Computed values

Q: What does r2SCAN with spin–orbit coupling give for SrPbCdO2Br2 in Cm?
A: The valence-band spin-splitting energy is 3 meV, the valence-band spin-splitting coefficient α is 0.08 eV Å and the spin splitting ΔCB is 120 meV.

Task: estimate the r2SCAN with spin–orbit coupling result for Ba2 Sb2 Sr1 in P21/c.
Answer: valence-band spin-splitting energy 0.00 meV, valence-band spin-splitting coefficient α 0.00 eV Å, spin splitting ΔCB 0.00 meV and spin-splitting coefficient αCB 0.00 eV Å

Task: estimate the r2SCAN with spin–orbit coupling result for Br2 La1 Se2 in P-1.
Answer: valence-band spin-splitting energy 0.00 meV, valence-band spin-splitting coefficient α 0.00 eV Å, spin splitting ΔCB 0.00 meV and spin-splitting coefficient αCB 0.00 eV Å

Q: What does r2SCAN with spin–orbit coupling give for Al1 F6 Sr1 Tl1 in Imma?
A: The valence-band spin-splitting energy is 0.00 meV, the valence-band spin-splitting coefficient α is 0.00 eV Å, the spin splitting ΔCB is 0.00 meV and the spin-splitting coefficient αCB is 0.00 eV Å.

Task: estimate the r2SCAN with spin–orbit coupling result for B1 Cs1 K2 P2 in C2/c.
Answer: valence-band spin-splitting energy 0.00 meV, valence-band spin-splitting coefficient α 0.00 eV Å, spin splitting ΔCB 0.00 meV and spin-splitting coefficient αCB 0.00 eV Å

Task: estimate the r2SCAN with spin–orbit coupling result for Na1 O8 W2 Y1 in I-4.
Answer: valence-band spin-splitting energy 0.00 meV and spin splitting ΔCB 0.00 meV

Task: estimate the r2SCAN with spin–orbit coupling result for K3 O3 Se1 V1 in R3c.
Answer: valence-band spin-splitting energy 0.00 meV and spin splitting ΔCB 0.00 meV

Task: estimate the r2SCAN with spin–orbit coupling result for Cs1 N7 P4 in Pnma.
Answer: valence-band spin-splitting energy 0.00 meV, valence-band spin-splitting coefficient α 0.00 eV Å, spin splitting ΔCB 0.00 meV and spin-splitting coefficient αCB 0.00 eV Å

Task: estimate the r2SCAN with spin–orbit coupling result for O4 Sb1 Ta1 in P-1.
Answer: valence-band spin-splitting energy 0.00 meV, valence-band spin-splitting coefficient α 0.00 eV Å, spin splitting ΔCB 0.00 meV and spin-splitting coefficient αCB 0.00 eV Å

Q: What does r2SCAN with spin–orbit coupling give for Ag1 Br1 Hg1 S1 in Pmma?
A: The valence-band spin-splitting energy is 0.00 meV, the valence-band spin-splitting coefficient α is 0.00 eV Å, the spin splitting ΔCB is 0.00 meV and the spin-splitting coefficient αCB is 0.00 eV Å.

Q: What does r2SCAN with spin–orbit coupling give for Ga1 K3 S3 in C2/m?
A: The valence-band spin-splitting energy is 0.00 meV, the valence-band spin-splitting coefficient α is 0.00 eV Å, the spin splitting ΔCB is 0.00 meV and the spin-splitting coefficient αCB is 0.00 eV Å.

Q: What does r2SCAN with spin–orbit coupling give for KB5O7(OH)2·H2O in P21/c?
A: The valence-band spin-splitting energy is 0.00 meV, the valence-band spin-splitting coefficient α is 0.00 eV Å, the spin splitting ΔCB is 0.00 meV and the spin-splitting coefficient αCB is 0.00 eV Å.

Task: estimate the r2SCAN with spin–orbit coupling result for Li10 P4 S16 Zn1 in P1.
Answer: valence-band spin-splitting energy 0.00 meV and spin splitting ΔCB 2 meV

Q: What does r2SCAN with spin–orbit coupling give for LiYI4 in C2/m?
A: The valence-band spin-splitting energy is 0.00 meV, the valence-band spin-splitting coefficient α is 0.00 eV Å, the spin splitting ΔCB is 0.00 meV and the spin-splitting coefficient αCB is 0.00 eV Å.

Task: estimate the r2SCAN with spin–orbit coupling result for C38H28N2O8 in P-1.
Answer: valence-band spin-splitting energy 0.00 meV, valence-band spin-splitting coefficient α 0.00 eV Å, spin splitting ΔCB 0.00 meV and spin-splitting coefficient αCB 0.00 eV Å

Q: What does r2SCAN with spin–orbit coupling give for Bi1 Ce1 N1 Se2 in P4/nmm?
A: The valence-band spin-splitting energy is 0.00 meV, the valence-band spin-splitting coefficient α is 0.00 eV Å, the spin splitting ΔCB is 0.00 meV and the spin-splitting coefficient αCB is 0.00 eV Å.